{"formula": "Hf-Zr-Pd-Pt compound HfZr2Pd3Pt6", "sg": "P4/mmm, No. 123", "xc": "r2SCAN", "total spin moment [μB/formula unit]": 0.00}
{"formula": "Co5Si", "sg": "P4/mmm", "xc": "HSE06", "remark": "doubtful: the cells may be in different spin or electronic states, so their differences needn't come from the stated change", "magnetic moment [μB/formula unit]": 7.79}
{"formula": "sodium barium nickel oxide (NaBa2Ni3O6)", "sg": "Fmmm, No. 69", "xc": "PBE+U", "net magnetic moment [μB per formula unit]": 0.00}
{"formula": "strontium cobalt oxide (Sr21Co14O43)", "sg": "P-1, No. 2", "xc": "r2SCAN+U", "M_tot [μB per formula unit]": 0.00}
{"formula": "TiTeSe", "sg": "P3m1", "xc": "rev-vdW-DF2", "total spin moment [μB/formula unit]": 0.00}
{"formula": "barium zirconium titanium oxide (Ba3ZrTi2O9)", "sg": "Cm, No. 8", "xc": "r2SCAN+rVV10", "magnetic moment [μB per formula unit]": 0.00}
{"formula": "Ca2H2O8P2", "sg": "C2, No. 5", "xc": "r2SCAN", "net moment [μB/formula unit]": 0.00}
{"formula": "hafnium iron nitride (Hf2FeN)", "sg": "P63/mmc, No. 194", "xc": "HSE12s", "remark": "another spin order may be lower", "magnetic moment [μB per formula unit]": 1.39}
{"formula": "cesium silver mercury sulfide (CsAgHgS2)", "sg": "I-4m2, No. 119", "xc": "r2SCAN", "magnetic moment [μB per formula unit]": 0.00}
{"formula": "Ba5Nb2O11", "sg": "Cm, No. 8", "xc": "r2SCANh", "magnetic moment [μB/formula unit]": 0.00}
{"formula": "barium magnesium oxide (Ba4MgO5)", "sg": "Cmc21, No. 36", "xc": "r2SCAN", "magnetic moment per formula unit [μB]": 0.00}
{"formula": "Bi7O28Si8Ti", "sg": "P1, No. 1", "xc": "r2SCAN", "remark": "the magnetic order is undecided", "M_tot [μB per formula unit]": 1.00}
{"formula": "calcium cadmium tin sulfide (Ca2CdSnS4)", "sg": "Pmmm, No. 47", "xc": "vdW-DF-cx", "total spin moment [μB per formula unit]": 0.00}
{"formula": "cesium iron fluoride (Cs2FeF5)", "sg": "P4/mmm, No. 123", "xc": "PBEsol", "total spin moment [μB/formula unit]": 0.00}
{"formula": "Ca2Ge3O8", "sg": "C2/m", "xc": "r2SCAN+rVV10", "magnetic moment [μB per formula unit]": 0.00}
{"formula": "actinium nickel silicide (AcNiSi3)", "sg": "I4mm, No. 107", "xc": "r2SCAN", "magnetic moment per formula unit [μB]": 0.00}